crystal & space group & theory & result & observed \\
\hline
In$_2$SiTe & I-42d & HSE06+D3 & theoretical minimum direct energy gap 1.27 eV; calculated density 5.24 g/cm3; E$_{hull}$ (compound itself excluded from the hull) 121 meV atom⁻¹ & - \\
C$_6$H$_{10}$ClN$_3$ & C2/c & HSE06 & theoretical minimum direct energy gap 4.08 eV; theoretical band gap including spin-orbit coupling 4.08 eV & - \\
BaFe$_{12}$O$_{19}$ & P6$_3$mc & HSE06 & theoretical minimum direct energy gap 3.12 eV; calculated density 5.29 g/cm3; E$_{hull}$ (compound itself excluded from the hull) 2 meV atom⁻¹ & BaFe12O19 (M-type hexagonal, P63/mmc): density = 5.295 g/cm³ (theoretical (X-ray) density) \\
MgAl$_2$GeN$_4$ & Pmn2$_1$ & HSE06 & theoretical minimum direct energy gap 4.85 eV; theoretical band gap including spin-orbit coupling 4.85 eV & - \\